DFT results

Crystal, Symmetry, Theory, Remark, Result
Cu3SbS4, I-43m, PBEsol, -, cell volume 266.2 Å³; number of atoms in the cell 16
rhombohedral CaNi2(PO4)2, R-3, r2SCAN+U, -, "unit cell volume (hexagonal axes, 39 atoms) 415.0 Å³; volume per atom 10.64 Å³"
hexagonal NiZn2Al6, P-62m, PBEsol, -, volume of the unit cell 134.8 Å³; number of atoms in the cell 9
hexagonal HfMn6Sn6, P6/mmm, PBEsol, -, volume of the conventional unit cell (Z = 1) 215.7 Å³
trigonal MgZn2O3, P3m1, MACE-MPA-0+D3(BJ) (machine-learned potential), -, unit cell volume 144.6 Å³; number of atoms in the cell 12
tetragonal HfNi2Cu, I4/mmm, PET-OMat-S (machine-learned potential), -, unit cell volume 106.3 Å³; number of formula units Z 2; volume per atom 13.29 Å³
monoclinic Cu2V2O7 (copper divanadate), C2/m, CHGNet 0.3.0 (machine-learned potential), -, cell volume V (Z = 2) 324.8 Å³
trigonal Ag2SbGaO4, P-3m1, r2SCAN, -, cell volume V (Z = 1) 112.9 Å³
trigonal Lu3Cu3SeS5, P31m, r2SCAN, -, unit cell volume 238.4 Å³; number of formula units Z 1
rhombohedral Nb2RuMo4, R3m, r2SCAN, -, conventional cell volume (hexagonal axes) 334.8 Å³; number of formula units Z 3
InAlO3, P63/mmc, PET-OMAD-S (machine-learned potential), -, unit cell volume 109.4 Å³; number of atoms in the cell 10
tetragonal RuNbO4, P-42_1m, SevenNet-0 (machine-learned potential), -, cell volume V 139.7 Å³; number of atoms in the cell 12
rhombohedral ordered Cd0.5Zn0.5S0.75Te0.25, R3m, r2SCAN+D4, -, "unit cell volume (hexagonal axes, 24 atoms) 580.3 Å³"
triclinic Ta2Au, P-1, PBEsol, doubtful: it relaxed to a cell whose proportions differ from the given one's by over 8%, cell volume V (Z = 2) 104.5 Å³; volume per atom 17.42 Å³
tetragonal SrRhAsH, P4/nmm, r2SCAN, -, unit-cell volume 142.8 Å³; number of atoms in the cell 8
rhombohedral ZnSb2Te, R3m, rVV10, -, "unit cell volume (hexagonal axes, 12 atoms) 392.6 Å³"
body-centered tetragonal elemental tin, I4/mmm, LDA, -, cell volume 51.63 Å³; number of atoms in the cell 2; volume per atom 25.82 Å³
scacchite (MnCl2), R-3m, revPBE, -, "cell volume (hexagonal axes, 9 atoms) 290.4 Å³; volume per atom 32.27 Å³"
orthorhombic LiMoSbO6, Pbcn, r2SCAN, -, unit cell volume (36 atoms) 405.0 Å³
trigonal CaY2Te3, P-3m1, PBEsol, -, unit cell volume 173.7 Å³; number of formula units Z 1; volume per atom 28.96 Å³
Cu7V6O19, P-1, r2SCAN+U+rVV10, -, unit cell volume 338.6 Å³; number of atoms in the cell 32
monoclinic GeO2 (germanium(IV) oxide), C2, PBEsol, -, unit-cell volume 390.3 Å³; number of formula units Z 8; volume per atom 16.26 Å³
tetragonal CsNaSnTe5, I4/mcm, r2SCAN, -, volume of the unit cell (Z = 4) 1148 Å³
triclinic K5V10O4F17, P1, r2SCAN+U, -, cell volume V (36 atoms) 486.0 Å³
cubic LiScC, F-43m, PET-OMat-S (machine-learned potential), -, volume of the unit cell 150.4 Å³; number of formula units Z 4; volume per atom 12.54 Å³
tetragonal Mn2PdGe, P4/mmm, r2SCAN, -, unit cell volume 59.24 Å³; number of formula units Z 1
TiNbMo5, Fmm2, MACE-MPA-0 (machine-learned potential), -, conventional cell volume (28 atoms) 453.1 Å³; volume per atom 16.18 Å³
CaTaNbO6, Cm, PBEsol, -, volume of the conventional unit cell 245.6 Å³; number of atoms in the cell 18; volume per atom 13.65 Å³
In5GaBi6, P-4m2, LDA, -, unit cell volume 339.4 Å³; number of atoms in the cell 12
orthorhombic W2MoGe6, C222, vdW-DF2, -, conventional cell volume 306.9 Å³; number of formula units Z 2; volume per atom 17.05 Å³
trigonal TlGaAlP3, P3m1, r2SCAN, -, conventional cell volume (Z = 1) 135.1 Å³
tetragonal Ti2Ta2NbCo5, P4/mmm, PBEsol, -, unit cell volume 131.6 Å³; number of formula units Z 1; volume per atom 13.16 Å³